Simulation summary

According to r2SCAN+rVV10, Al2SbP (space group No. 122) (T = 300 K) has a single-grain lattice thermal conductivity κl (a axis, 100 nm grain) of 8.6 W/m·K, a grain-interior phonon thermal conductivity parallel to b at 100 nm grain size of 8.6 W/m·K and a κL ∥ c (within one 100 nm grain) of 7.6 W/m·K. According to HSE06, HfZr2N4 (space group No. 63) has a formation energy from the elements of -1.65 eV/atom.